Computed values

With GGA-PBEsol, we obtain for In₂Ti₂O₇ [C2/m, No. 12] an incompressibility of 135 GPa.
With r²SCAN, we obtain for Ti₂₄N₃₁ [C2/m, No. 12] an incompressibility of 158 GPa.
With r²SCAN+rVV10, we obtain for yttrium orthotantalate (YTaO₄) [I4₁/amd, No. 141] an incompressibility of 143 GPa.
With PET-OMat-S (machine-learned potential), we obtain for ZrGe₂C₃ [Imm2, No. 44] an incompressibility of 146 GPa.